r2SCAN gives rhombohedral ZrNi12B6 (R-3m, #166) a bulk modulus of 234 GPa. r2SCAN predicts that cubic spinel cadmium indate (-2.4% biaxial strain in the (111) plane) has a lowest optical phonon at the zone centre (negative if imaginary) of 73.85 cm⁻¹. r2SCAN with HSE06 band edges gives NiAs deposited on ZnTe (001) (remark: this method failed a lab check: a barrier's change between two contacts on one III–V crystal; this method failed a lab check: a barrier's change between two nitrides or other such compounds on Si or Ge) an electron barrier of 1.31 eV and a hole barrier of 0.64 eV. r2SCAN shifted to the HSE06 gap predicts that Ac2TiP2N6 (R-3m) has a calculated onset above band gap of 0.30 eV, an onset of direct absorption at 10 per μm of 3.17 eV, a direct absorption at 589 nm of 0.00 per μm and an efficiency of an ideal solar cell 0.5 μm thick by direct absorption of 11.5 %.